{"formula": "tetragonal RuTa2", "sg": "I4/mmm", "xc": "r²SCAN", "G [GPa]": 84}
{"formula": "C6H7N3", "sg": "P21/c", "xc": "r²SCAN+rVV10", "G [GPa]": 4.4, "Young's modulus (Y) [GPa]": 11.9, "lateral contraction ratio ν": 0.34, "volumetric mass density [g/cc]": 1.31, "bulk modulus under hydrostatic loading [GPa]": 11.8, "universal anisotropy index A^U": 4.6}
{"formula": "hexagonal Ag6AuSn", "sg": "P-6m2", "xc": "r²SCAN", "G [GPa]": 28.4, "Young's modulus (Y) [GPa]": 78.0, "lateral contraction ratio ν": 0.37, "volumetric mass density [g/cc]": 11.1, "bulk modulus under hydrostatic loading [GPa]": 101, "universal anisotropy index A^U": 0.21}
{"formula": "tetragonal BiLa8Sn5", "sg": "I-4", "xc": "r²SCAN", "G [GPa]": 26.7, "Young's modulus (Y) [GPa]": 68.0, "lateral contraction ratio ν": 0.27, "volumetric mass density [g/cc]": 6.65, "bulk modulus under hydrostatic loading [GPa]": 49.4, "universal anisotropy index A^U": 0.18}
{"formula": "Co2Pt9Zn", "sg": "P4/mmm", "xc": "r²SCAN", "G [GPa]": 89.3, "Young's modulus (Y) [GPa]": 238, "lateral contraction ratio ν": 0.34, "volumetric mass density [g/cc]": 18.4, "bulk modulus under hydrostatic loading [GPa]": 241, "universal anisotropy index A^U": 0.32}
{"formula": "tetragonal Ag4Pd2Sr", "sg": "I4/mmm", "xc": "r²SCAN", "G [GPa]": 28.5, "Young's modulus (Y) [GPa]": 77.5, "lateral contraction ratio ν": 0.36, "volumetric mass density [g/cc]": 9.05, "bulk modulus under hydrostatic loading [GPa]": 92.5, "universal anisotropy index A^U": 1.5}
{"formula": "tetragonal Ag4GaSn3Sr2", "sg": "P-4m2", "xc": "r²SCAN", "G [GPa]": 17.8, "Young's modulus (Y) [GPa]": 48.3, "lateral contraction ratio ν": 0.36, "volumetric mass density [g/cc]": 6.98, "bulk modulus under hydrostatic loading [GPa]": 57.1, "universal anisotropy index A^U": 0.38}
{"formula": "hexagonal InSc2Se", "sg": "P6_3/mmc", "xc": "r²SCAN", "G [GPa]": 42.6, "Young's modulus (Y) [GPa]": 107, "lateral contraction ratio ν": 0.26, "volumetric mass density [g/cc]": 5.23, "bulk modulus under hydrostatic loading [GPa]": 73.6, "universal anisotropy index A^U": 0.58}
{"formula": "HfTeSe4", "sg": "C2/m", "xc": "r²SCAN+rVV10", "G [GPa]": 21.5, "Young's modulus (Y) [GPa]": 52.6, "lateral contraction ratio ν": 0.23, "volumetric mass density [g/cc]": 6.44, "bulk modulus under hydrostatic loading [GPa]": 25.8, "universal anisotropy index A^U": 3.4}
{"formula": "tetragonal Ga2Os2Zn", "sg": "I4/mmm", "xc": "r²SCAN", "G [GPa]": 88, "Young's modulus (Y) [GPa]": 232}
{"formula": "tetragonal RhTa6W", "sg": "I4/mmm", "xc": "r²SCAN", "G [GPa]": 96.1, "Young's modulus (Y) [GPa]": 253, "lateral contraction ratio ν": 0.32, "volumetric mass density [g/cc]": 16.6, "bulk modulus under hydrostatic loading [GPa]": 230, "universal anisotropy index A^U": 0.04}
{"formula": "cubic Mo24PtW7", "sg": "Fm-3m", "xc": "r²SCAN", "G [GPa]": 130, "Young's modulus (Y) [GPa]": 337}
{"formula": "monoclinic AuIn3O6", "sg": "C2/m", "xc": "r²SCAN+rVV10", "G [GPa]": 40, "Young's modulus (Y) [GPa]": 106}
{"formula": "hexagonal Li2SiZn", "sg": "P6_3/mmc", "xc": "r²SCAN", "G [GPa]": 46.1, "Young's modulus (Y) [GPa]": 105, "lateral contraction ratio ν": 0.14, "volumetric mass density [g/cc]": 2.85, "bulk modulus under hydrostatic loading [GPa]": 46.0, "universal anisotropy index A^U": 0.86}
{"formula": "HfCrP", "sg": "Pnma", "xc": "r²SCAN", "G [GPa]": 114, "Young's modulus (Y) [GPa]": 276, "lateral contraction ratio ν": 0.21, "volumetric mass density [g/cc]": 9.75, "bulk modulus under hydrostatic loading [GPa]": 158, "universal anisotropy index A^U": 0.16}
{"formula": "tetragonal Au6CuZn", "sg": "P4/mmm", "xc": "r²SCAN", "G [GPa]": 20.5, "Young's modulus (Y) [GPa]": 58.9, "lateral contraction ratio ν": 0.44, "volumetric mass density [g/cc]": 16.6, "bulk modulus under hydrostatic loading [GPa]": 152, "universal anisotropy index A^U": 0.63}
{"formula": "cubic CMg23Y6", "sg": "Fm-3m", "xc": "r²SCAN", "G [GPa]": 26.2, "Young's modulus (Y) [GPa]": 65.5, "lateral contraction ratio ν": 0.25, "volumetric mass density [g/cc]": 2.57, "bulk modulus under hydrostatic loading [GPa]": 43.8, "universal anisotropy index A^U": 0.98}
{"formula": "monoclinic K2NbF7 (dipotassium heptafluoroniobate)", "sg": "P2_1/c", "experimental value": "density = 3.21 g/cm³ (monoclinic)", "xc": "r²SCAN", "G [GPa]": 13.8, "Young's modulus (Y) [GPa]": 35.5, "lateral contraction ratio ν": 0.29, "volumetric mass density [g/cc]": 3.25, "bulk modulus under hydrostatic loading [GPa]": 27.5, "universal anisotropy index A^U": 0.30}
{"formula": "La2Pd3Ga2", "sg": "Cmcm", "xc": "r²SCAN", "G [GPa]": 15.8, "Young's modulus (Y) [GPa]": 44.9, "lateral contraction ratio ν": 0.42, "volumetric mass density [g/cc]": 8.24, "bulk modulus under hydrostatic loading [GPa]": 92.5, "universal anisotropy index A^U": 9.9}
{"formula": "tetragonal Pt2SSe", "sg": "P-4m2", "xc": "r²SCAN", "G [GPa]": 29.6, "Young's modulus (Y) [GPa]": 82.5, "lateral contraction ratio ν": 0.39, "volumetric mass density [g/cc]": 10.3, "bulk modulus under hydrostatic loading [GPa]": 121, "universal anisotropy index A^U": 3.4}
{"formula": "Mn(SO4)F", "sg": "P-1", "xc": "r²SCAN+U", "G [GPa]": 30.0, "Young's modulus (Y) [GPa]": 75.4, "lateral contraction ratio ν": 0.26, "volumetric mass density [g/cc]": 3.29, "bulk modulus under hydrostatic loading [GPa]": 47.8, "universal anisotropy index A^U": 2.4}
{"formula": "hexagonal AlNiS7Sm3", "sg": "P6_3", "xc": "r²SCAN", "G [GPa]": 35.3, "Young's modulus (Y) [GPa]": 90.0, "lateral contraction ratio ν": 0.27, "volumetric mass density [g/cc]": 4.98, "bulk modulus under hydrostatic loading [GPa]": 66.5, "universal anisotropy index A^U": 0.19}
{"formula": "rhombohedral Mg3N2 (trimagnesium dinitride)", "sg": "R3m", "xc": "r²SCAN", "G [GPa]": 69, "Young's modulus (Y) [GPa]": 173}
{"formula": "tetragonal AgHfMgSc", "sg": "P4mm", "xc": "r²SCAN", "G [GPa]": 37.9, "Young's modulus (Y) [GPa]": 97.2, "lateral contraction ratio ν": 0.28, "volumetric mass density [g/cc]": 7.08, "bulk modulus under hydrostatic loading [GPa]": 74.1, "universal anisotropy index A^U": 0.79}